DFT results

Crystal, Space group, Functional, N(EF) [per eV per atom]
Y₄AlAt₅, "C2/m, no. 12", r2SCAN+rVV10, 0.41
Ag₇Zn₅In, "Imm2, no. 44", r2SCAN, 0.26
YSc₅S₆, "C2/m, no. 12", r2SCAN, 0.49
Ag₅GeTe₆, "C2/m, no. 12", r2SCAN+rVV10, 0.49
MgRhIr₂, "Imma, no. 74", r2SCAN, 0.77
BaAg3Sb2, P-3m1, r2SCAN+rVV10, 0.51
VNiPd, "Pmmn, no. 59", r2SCAN, 0.68
LaRuPN, P4/nmm, r2SCAN, 0.30
Mo4Fe2C, Fd-3m, r2SCAN, 0.66
PrRuSi, "P4/nmm, no. 129", r2SCAN, 0.65
YFeAl, Imma, r2SCAN, 0.55
Fe₂NiB, "I4̄, no. 82", r2SCAN, 0.60
YPt2GaGe, P4/nmm, r2SCAN, 0.45
Cu₂AgGa₂, "Cmmm, no. 65", r2SCAN, 0.25
NbMo₃Mn₈, "P3m1, no. 156", r2SCAN, 0.53
LaAuCd, P-62m, r2SCAN, 0.81
CaLa₂YRh, "P4/mmm, no. 123", r2SCAN, 1.34
Sc₂Co₃Ga₉, "C2/c, no. 15", r2SCAN, 0.39
Ba₂CaMnN₄, "Pbca, no. 61", r2SCAN, 0.30
Mn6Ni16P7, Fm-3m, r2SCAN, 0.22
MnSiTe3, R-3, r2SCAN+rVV10, 0.37
BaRuSnP, "P4/nmm, no. 129", r2SCAN+rVV10, 0.34
ZrTa₃Ru₄, "Pmmm, no. 47", r2SCAN, 0.76
ZrTiBi, "Cmcm, no. 63", r2SCAN, 0.52
Nb₂CuAs, "P2₁/m, no. 11", r2SCAN, 0.30
AgMnPtO6, C2/c, r2SCAN, 0.53
WCo₂Ni, "P4/mmm, no. 123", r2SCAN, 0.44
CaLa₂N₂, "Immm, no. 71", r2SCAN, 0.36
Ni₅Ga, "Cmmm, no. 65", r2SCAN, 0.74
TaFe2B2, I4/mmm, r2SCAN, 0.44
RaYbAgS₃, "C2/m, no. 12", r2SCAN, 0.80
Ca2Ag3Au, Cm, r2SCAN, 0.33